First-principles data

When Nb2Pd9Au (P4/mmm) is calculated with DFT (r2SCAN), the orbital-resolved DOS at E_F for Nb 4d (eV⁻¹ per Nb atom) is 0.51, the orbital-resolved DOS at E_F for Pd 4d (eV⁻¹ per Pd atom) is 0.13 and the orbital-resolved DOS at E_F for Au 5d (eV⁻¹ per Au atom) is 0.22.